Computed values

## BaY2MnS5 (I4/mcm)
r2SCAN results
field gradient Vzz (Mn): -3.83 ×10²¹ V/m²
field gradient's asymmetry (Mn): 0.00
quadrupole coupling size (Mn): 30.6 MHz
highest NQR line (Mn): 9.17 MHz